First-principles data

| Crystal | Symmetry | Theory | Result |
|---|---|---|---|
| Y2Ti2O5S2 (yttrium titanium oxysulfide) | I4/mmm | HSE06 | conventional cell volume 322.7 Å³; number of formula units Z 2; volume per atom 14.67 Å³ |
| Cr3Si-type triniobium aluminide | - | r2SCAN | conventional cell volume (8 atoms) 139.0 Å³; volume per atom 17.37 Å³ |
| In3Co2Zr3 | P-62m | r2SCAN | conventional cell volume 150.4 Å³; number of atoms in the cell 8 |
| AuPdNiSc | I-4m2 | r2SCAN | conventional cell volume 123.2 Å³; number of formula units Z 2; volume per atom 15.40 Å³ |
| LaLiTe2 | R-3m | r2SCAN | conventional cell volume (hexagonal axes) 385.4 Å³; number of formula units Z 3 |
| zinc-blende lithium fluoride | F-43m | r2SCAN+rVV10 | conventional cell volume (8 atoms) 78.08 Å³ |
| B11 AgZr | - | r2SCAN | conventional cell volume (4 atoms) 80.03 Å³ |
| CrTaTi | Imma | r2SCAN | conventional cell volume (12 atoms) 182.8 Å³ |